* orthorhombic Cd₂Hg₂ZnTe₅ in Imm2: DFT-LDA cell volume 646.0 Å³, number of formula units Z 2
* trigonal Ga₂NCl in P3m1: rVV10 volume of the unit cell 319.5 Å³, number of formula units Z 4
* orthorhombic Co₂HfSiGe in Cmcm: HSE06 hybrid DFT unit cell volume 270.2 Å³, number of formula units Z 4
* Au3Cu in Pmmn: GGA-PBEsol unit-cell volume (Z = 2) 125.9 Å³